Computed values

r²SCAN + spin-orbit coupling gives NdAuGe (P6₃mc, No. 186) (remark: The undoped crystal's own electrons and holes change the coefficient by 10 μV/K or more up to 10²⁰ per cm³ at 300 K, up to 10²¹ at 600 K and up to 10²¹ at 900 K, and the second set's often at heavier doping and lower temperature too. Those values, of which some even have their sign reversed, hang on the overlap, and on giving electrons and holes the same relaxation time. r2SCAN can close a real gap) an a-axis electrical conductivity per relaxation time σ/τ of the undoped material at 300 K of 110 ×10¹⁸ per Ω m s, an a-axis electrical conductivity per relaxation time σ/τ of the undoped material at 600 K of 110 ×10¹⁸ per Ω m s, an a-axis electrical conductivity per relaxation time σ/τ of the undoped material at 900 K of 110 ×10¹⁸ per Ω m s, a ratio of c-axis electrical conductivity to relaxation time at 300 K without doping of 39 ×10¹⁸ per Ω m s, a ratio of c-axis electrical conductivity to relaxation time at 600 K without doping of 43 ×10¹⁸ per Ω m s and a ratio of c-axis electrical conductivity to relaxation time at 900 K without doping of 47 ×10¹⁸ per Ω m s.

r2SCAN gives InGaAl2Sb4 (P-42m) a volume per atom of 30.7 Å³ per atom.